{"compound": "LiMgAlF6", "space_group": "P321", "method": "r2SCAN+rVV10", "G [GPa]": 52, "E [GPa]": 130}
{"compound": "CuSnTeO6", "space_group": "C2/c, no. 15", "method": "r2SCAN+U", "energy above the convex hull [meV/atom]": 78, "ρ [g/cm³]": 6.36, "formation energy per atom including spin-orbit coupling [eV/atom]": -1.251}
{"compound": "Mg2Pd3Zn", "space_group": "P4/mmm, no. 123", "method": "r2SCAN", "compression modulus [GPa]": 118}
{"compound": "PHF2", "space_group": "P212121", "method": "r2SCAN+rVV10", "a-axis hole mass m_h,a [mₑ]": 0.51, "hole mass along the b-axis [mₑ]": 6.7, "hole mass parallel to the c-axis [mₑ]": 7.6}